Calculated properties

At the r2SCAN level, hcp Cd shows a volume of the unit cell of 43.98 Å³ and a number of atoms in the cell of 2.

According to PBE, Ge₂BiSb₃Te₈ (space group C222, orthorhombic) has a volume of the conventional unit cell (Z = 2) of 917.4 Å³ and a volume per atom of 32.76 Å³.

According to MACE-MPA-0 (machine-learned potential), lanthanum chromium nickel oxide (La₂CrNiO₆) (space group R3̄, rhombohedral) has a unit cell volume (hexagonal axes, 30 atoms) of 362.7 Å³ and a volume per atom of 12.09 Å³.

According to r2SCAN, Ga2Al4P3As3 (space group Pm) has a unit-cell volume (12 atoms) of 259.0 Å³.

At the SevenNet-l3i5 (machine-learned potential) level, intermetallic RuNiAl₂ (space group P4/mmm, tetragonal) shows a volume of the unit cell (4 atoms) of 52.27 Å³ and a volume per atom of 13.07 Å³.

According to PBE, Y3Ni2PdAl3 (space group P-6) has a conventional cell volume of 169.9 Å³ and a number of atoms in the cell of 9.

At the LDA level, intermetallic MnCo₃Fe₂Ni₂ (space group P4̄m2, tetragonal) (remark: not the ground state; doubtful) shows a unit cell volume (8 atoms) of 81.14 Å³ and a volume per atom of 10.14 Å³.

According to HSE06, Si₂Te₃ (space group Cm, monoclinic) has a unit cell volume of 849.0 Å³, a number of atoms in the cell of 20 and a volume per atom of 42.45 Å³.